Computed values

r2SCAN+rVV10 with HSE06 band edges predicts that a magnesium dopant on an indium site (Mg_In) in AgInGeTe4 [I-4] (at the chemical potential limit most favorable to the defect) has a formation energy ΔEf with the Fermi level at the center of the bandgap of 0.19 eV.